Computed values

Q: What does r2SCAN meta-GGA give for Y3Ru3Ga8 (Immm)?
A: The unscreened Drude plasma energy is 2.93 eV, the lowest of the three principal unscreened plasma energies is 2.15 eV, the lowest plasmon excitation energy is 14.54 eV, the solar-weighted absorptance of an optically thick sample is 44 %, the VLT (10 nm film) is 28 % and the width of the hyperbolic region is 0.00 eV.

Task: estimate the r2SCAN meta-GGA result for Ca3Rh2Pd2As4 (P-3m1).
Answer: unscreened Drude plasma energy 4.57 eV, lowest of the three principal unscreened plasma energies 0.66 eV, lowest plasmon excitation energy 14.99 eV, solar-weighted absorptance of an optically thick sample 47 %, VLT (10 nm film) 40 % and width of the hyperbolic region 0.08 eV

Q: What does r2SCAN meta-GGA give for V2Ru (C2/m)?
A: The unscreened Drude plasma energy is 5.54 eV, the lowest of the three principal unscreened plasma energies is 5.20 eV, the lowest plasmon excitation energy is 10.61 eV, the solar-weighted absorptance of an optically thick sample is 35 %, the VLT (10 nm film) is 12 % and the width of the hyperbolic region is 0.00 eV.

Task: estimate the r2SCAN meta-GGA result for BaNi3Au2 (P6/mmm).
Answer: unscreened Drude plasma energy 3.82 eV, lowest of the three principal unscreened plasma energies 3.18 eV, lowest plasmon excitation energy 16.11 eV, plasmonic quality factor −ε$_1$/ε$_2$ at 633 nm 0.05, solar-weighted absorptance of an optically thick sample 44 % and VLT (10 nm film) 28 %